Computed values

DFT-r2SCAN predicts that thallium(I) orthovanadate [P63] has a unit cell volume (16 atoms) of 344.3 Å³.

r2SCAN+rVV10 gives ScAl4Bi4 [P21/m] a conventional cell volume (Z = 8) of 1864 Å³ and a volume per atom of 25.89 Å³.

DFT-r2SCAN predicts that Ti4In3B2 [Pm] has a cell volume V of 286.0 Å³ and a number of atoms in the cell of 18.

DFT-PBEsol gives KNaLiVS4 [I-4] a unit-cell volume of 374.0 Å³, a number of formula units Z of 2 and a volume per atom of 23.38 Å³.

BLYP predicts that α-yttrium trialuminide has a unit cell volume of 165.6 Å³, a number of formula units Z of 2 and a volume per atom of 20.70 Å³.

r2SCAN+D3(BJ) predicts that Na3BSe3 [C2/c] has a cell volume (28 atoms) of 630.2 Å³.

DFT-PBEsol predicts that MnFeCo2P2 [Pmn21] has a unit cell volume of 127.9 Å³ and a number of atoms in the cell of 12.

DFT-PBEsol gives Ag2InGaO4 [P2/m] a cell volume V of 106.0 Å³, a number of formula units Z of 1 and a volume per atom of 13.25 Å³.

DFT-PBEsol predicts that CrFeH [Pmma] has a cell volume V (6 atoms) of 45.67 Å³.

DFT-r2SCAN gives SrLiP [P63/mmc] a volume of the conventional unit cell of 133.8 Å³, a number of formula units Z of 2 and a volume per atom of 22.30 Å³.

SevenNet-0 (machine-learned potential) predicts that Ga4GeAs2Se [I-42m] has a cell volume (16 atoms) of 383.8 Å³ and a volume per atom of 23.99 Å³.

DFT-r2SCAN gives Pb3Cl4Br2 [P-3m1] a unit cell volume of 272.8 Å³ and a number of formula units Z of 1.